First-principles data

## Ni4GeSi3 (space group R3)
DFT (LDA) results
cell volume V (hexagonal axes): 270.3 Å³
number of atoms in the cell: 24
volume per atom: 11.26 Å³

## WTaSe2Te2 (space group P3m1)
optB88-vdW results
cell volume V: 149.8 Å³
number of atoms in the cell: 6

## 2H-Si
GFN1-xTB (tight binding) results
cell volume V: 88.11 Å³
number of atoms in the cell: 4
volume per atom: 22.03 Å³

## Sb2Se3 (space group P-3m1)
HSE06+D3(BJ) results
cell volume V (5 atoms): 129.6 Å³

## Nb2ZrSnS8 (space group P3m1)
PBE+D3(BJ) results
cell volume V (Z = 1): 242.7 Å³

## cooperite (PtS)
AM05 results
cell volume V: 73.36 Å³
number of formula units Z: 2

## Zr2Ta2Rh (space group I4/mmm)
PET-OMAD-S (machine-learned potential) results
cell volume V: 181.8 Å³
number of atoms in the cell: 10
volume per atom: 18.18 Å³

## Cu3Ti (space group Pm-3m)
MACE-MPA-0 (machine-learned potential) results
cell volume V (Z = 1): 53.33 Å³

## Ga2Ni2Ba (space group I4/mmm)
vdW-DF2 results
cell volume V: 220.0 Å³
number of formula units Z: 2

## Cd3ZnS3Se (space group P3m1)
DFT (LDA) results
cell volume V: 189.9 Å³
number of formula units Z: 1

## ZnCdTe2 (space group P3m1)
MACE-MPA-0+D3(BJ) (machine-learned potential) results
cell volume V: 254.4 Å³
number of formula units Z: 2

## PaRb2I2Br4 (space group I4/mmm)
r²SCAN+rVV10 results
cell volume V (18 atoms): 705.6 Å³
volume per atom: 39.20 Å³